Calculated properties

* Ca2NiAsO6 (space group P21/m): r2SCAN+U calculated change in the smallest direct energy gap per unit volumetric strain -0.89 eV, d ln M/d ln V 1.56, modulus of hydrostatic compression 154 GPa